Hg₄Ni (space group Im-3m, cubic)
functional: r²SCAN + SOC
remark: The undoped crystal's own electrons and holes change the coefficient by 10 μV/K or more up to 10²¹ per cm³ at 300 K, up to 10²¹ at 600 K and up to 10²¹ at 900 K, and the second set's often at heavier doping and lower temperature too. Those values hang on the overlap, and on giving electrons and holes the same relaxation time
undoped Seebeck coefficient (300 K): 2 μV/K
undoped Seebeck coefficient (600 K): 4 μV/K
undoped Seebeck coefficient (900 K): 5 μV/K

MoWSe₄ (space group P-6m2, hexagonal)
functional: HSE06 + SOC
undoped Seebeck coefficient (a, 900 K): 27 μV/K
undoped Seebeck coefficient (c, 600 K): -862 μV/K
undoped Seebeck coefficient (c, 900 K): -676 μV/K

Sn₂Sb₂Te₄S (space group P-3m1, trigonal)
functional: r²SCAN + SOC
remark: The undoped crystal's own electrons and holes change the coefficient by 10 μV/K or more up to 10¹⁸ per cm³ at 300 K, up to 10¹⁹ at 600 K and up to 10²⁰ at 900 K, and the second set's often at heavier doping and lower temperature too. Those values hang on the gap, and on giving electrons and holes the same relaxation time. r2SCAN usually makes a gap too narrow. HSE06 gives these bands a gap of 0.11 eV
undoped Seebeck coefficient (600 K): 55 μV/K
undoped Seebeck coefficient (900 K): 51 μV/K

2H-MoSeS (space group P63mc)
functional: r²SCAN + SOC
remark: The undoped crystal's own electrons and holes change the coefficient by 10 μV/K or more up to 10¹⁸ per cm³ at 900 K, and the second set's often at heavier doping and lower temperature too. Those values hang on the gap, and on giving electrons and holes the same relaxation time. r2SCAN usually makes a gap too narrow. HSE06 gives these bands a gap of 1.35 eV
undoped Seebeck coefficient (600 K): -137 μV/K
undoped Seebeck coefficient (900 K): -79 μV/K

NaSmSe2 (space group R-3m)
functional: r²SCAN + SOC
undoped Seebeck coefficient (a, 900 K): -514 μV/K
undoped Seebeck coefficient (c, 900 K): -413 μV/K

Bi₄Mg₅Ca (space group P-3m1, trigonal)
functional: r²SCAN + SOC
remark: The undoped crystal's own electrons and holes change the coefficient by 10 μV/K or more up to 10¹⁹ per cm³ at 300 K, up to 10²⁰ at 600 K and up to 10²⁰ at 900 K, and the second set's often at heavier doping and lower temperature too. Those values, of which some even have their sign reversed, hang on the gap, and on giving electrons and holes the same relaxation time. r2SCAN usually makes a gap too narrow. HSE06 gives these bands no gap
undoped Seebeck coefficient (300 K): -57 μV/K
undoped Seebeck coefficient (600 K): -77 μV/K
undoped Seebeck coefficient (900 K): -79 μV/K

β′-As₂Te₃
functional: r²SCAN + SOC
remark: The undoped crystal's own electrons and holes change the coefficient by 10 μV/K or more up to 10¹⁹ per cm³ at 600 K and up to 10²⁰ at 900 K, and the second set's often at heavier doping and lower temperature too. Those values, of which some even have their sign reversed, hang on the gap, and on giving electrons and holes the same relaxation time. r2SCAN usually makes a gap too narrow. In the DFT code and without spin-orbit coupling, HSE06 gives these bands a gap of 0.62 eV
undoped Seebeck coefficient (third, 300 K): 147 μV/K
undoped Seebeck coefficient (third, 600 K): 111 μV/K
undoped Seebeck coefficient (third, 900 K): 81 μV/K

BiSe2 (space group C2/m)
functional: r²SCAN + SOC
remark: The undoped crystal's own electrons and holes change the coefficient by 10 μV/K or more up to 10¹⁹ per cm³ at 600 K and up to 10²⁰ at 900 K, and the second set's often at heavier doping and lower temperature too. Those values, of which some even have their sign reversed, hang on the gap, and on giving electrons and holes the same relaxation time. r2SCAN usually makes a gap too narrow. HSE06 gives these bands a gap of 0.45 eV
undoped Seebeck coefficient (best conducting, 300 K): -152 μV/K
undoped Seebeck coefficient (best conducting, 600 K): -33 μV/K
undoped Seebeck coefficient (best conducting, 900 K): 19 μV/K
undoped Seebeck coefficient (second, 300 K): -312 μV/K
undoped Seebeck coefficient (second, 600 K): -164 μV/K
undoped Seebeck coefficient (second, 900 K): -143 μV/K

Cu2WTe4 (space group I-42m)
functional: HSE06 + SOC
undoped Seebeck coefficient (a, 600 K): 577 μV/K
undoped Seebeck coefficient (a, 900 K): 411 μV/K
undoped Seebeck coefficient (c, 600 K): -106 μV/K
undoped Seebeck coefficient (c, 900 K): -130 μV/K

ScCuBaTeSe₂ (space group Cmcm, orthorhombic)
functional: r²SCAN + SOC
remark: The undoped crystal's own electrons and holes change the coefficient by 10 μV/K or more up to 10¹⁸ per cm³ at 600 K and up to 10¹⁹ at 900 K, and the second set's often at heavier doping and lower temperature too. Those values hang on the gap, and on giving electrons and holes the same relaxation time. r2SCAN usually makes a gap too narrow. HSE06 gives these bands a gap of 0.93 eV
undoped Seebeck coefficient (c, 300 K): 514 μV/K
undoped Seebeck coefficient (c, 600 K): 303 μV/K
undoped Seebeck coefficient (c, 900 K): 242 μV/K

SbS₂ (space group C2/m, monoclinic)
functional: r²SCAN + SOC
remark: The undoped crystal's own electrons and holes change the coefficient by 10 μV/K or more up to 10¹⁹ per cm³ at 900 K, and the second set's often at heavier doping and lower temperature too. Those values hang on the gap, and on giving electrons and holes the same relaxation time. r2SCAN usually makes a gap too narrow. HSE06 gives these bands a gap of 1.34 eV
undoped Seebeck coefficient (best conducting, 600 K): -505 μV/K
undoped Seebeck coefficient (best conducting, 900 K): -373 μV/K
undoped Seebeck coefficient (second, 600 K): 3 μV/K
undoped Seebeck coefficient (second, 900 K): 30 μV/K
undoped Seebeck coefficient (third, 600 K): 66 μV/K
undoped Seebeck coefficient (third, 900 K): 37 μV/K

Ga₂ZnTe₄ (space group P-42m, tetragonal)
functional: HSE06 + SOC
undoped Seebeck coefficient (600 K): -413 μV/K
undoped Seebeck coefficient (900 K): -289 μV/K

Zn4Te3Se (space group P-43m)
functional: r²SCAN + SOC
undoped Seebeck coefficient (900 K): -390 μV/K

LaLiGe₂ (space group Pnma, orthorhombic)
functional: HSE06 + SOC
undoped Seebeck coefficient (300 K): 5 μV/K
undoped Seebeck coefficient (600 K): 6 μV/K
undoped Seebeck coefficient (900 K): 0 μV/K

RhAgSe₂ (space group R-3m, rhombohedral)
functional: HSE06 + SOC
undoped Seebeck coefficient (a, 600 K): -505 μV/K
undoped Seebeck coefficient (a, 900 K): -372 μV/K
undoped Seebeck coefficient (c, 600 K): -487 μV/K
undoped Seebeck coefficient (c, 900 K): -392 μV/K

La4O4Se3 (space group Amm2)
functional: r²SCAN + SOC
undoped Seebeck coefficient (a, 900 K): -304 μV/K
undoped Seebeck coefficient (b, 900 K): 147 μV/K
undoped Seebeck coefficient (c, 900 K): -457 μV/K

BiCa₃As (space group Pmmn, orthorhombic)
functional: r²SCAN + SOC
remark: The undoped crystal's own electrons and holes change the coefficient by 10 μV/K or more up to 10¹⁹ per cm³ at 900 K, and the second set's often at heavier doping and lower temperature too. Those values, of which some even have their sign reversed, hang on the gap, and on giving electrons and holes the same relaxation time. r2SCAN usually makes a gap too narrow. HSE06 gives these bands a gap of 0.90 eV
undoped Seebeck coefficient (600 K): -139 μV/K
undoped Seebeck coefficient (900 K): -161 μV/K

MoS₂ (space group P6₃/mmc, hexagonal)
functional: r²SCAN + SOC
undoped Seebeck coefficient (a, 900 K): -273 μV/K

Zn₄TeSe₂S (space group I-42m, tetragonal)
functional: r²SCAN + SOC
undoped Seebeck coefficient (900 K): -698 μV/K

BaSrMgAsP (space group Cmc21)
functional: r²SCAN + SOC
undoped Seebeck coefficient (a, 600 K): -537 μV/K
undoped Seebeck coefficient (a, 900 K): -404 μV/K
undoped Seebeck coefficient (b, 600 K): -348 μV/K
undoped Seebeck coefficient (b, 900 K): -249 μV/K
undoped Seebeck coefficient (c, 900 K): -36 μV/K

BaCaZnTe3 (space group Cmcm)
functional: r²SCAN + SOC
undoped Seebeck coefficient (a, 900 K): -494 μV/K
undoped Seebeck coefficient (b, 900 K): -82 μV/K

NaCu2NbS4 (space group Ama2)
functional: r²SCAN + SOC
undoped Seebeck coefficient (a, 900 K): 138 μV/K
undoped Seebeck coefficient (c, 900 K): -78 μV/K

HoB₂C₂ (space group P4/mbm, tetragonal)
functional: r²SCAN + SOC
remark: The undoped crystal's own electrons and holes change the coefficient by 10 μV/K or more up to 10²¹ per cm³ at 300 K, up to 10²¹ at 600 K and up to 10²¹ at 900 K, and the second set's often at heavier doping and lower temperature too. Those values, of which some even have their sign reversed, hang on the overlap, and on giving electrons and holes the same relaxation time. r2SCAN can close a real gap. In the DFT code and without spin-orbit coupling, HSE06 gives these bands no gap
undoped Seebeck coefficient (a, 300 K): -2 μV/K
undoped Seebeck coefficient (a, 600 K): -3 μV/K
undoped Seebeck coefficient (a, 900 K): -5 μV/K
undoped Seebeck coefficient (c, 300 K): -12 μV/K
undoped Seebeck coefficient (c, 600 K): -23 μV/K
undoped Seebeck coefficient (c, 900 K): -29 μV/K

WZnN₂ (space group P6₃/mmc, hexagonal)
functional: HSE06 + SOC
undoped Seebeck coefficient (a, 600 K): -57 μV/K
undoped Seebeck coefficient (a, 900 K): -46 μV/K
undoped Seebeck coefficient (c, 600 K): -334 μV/K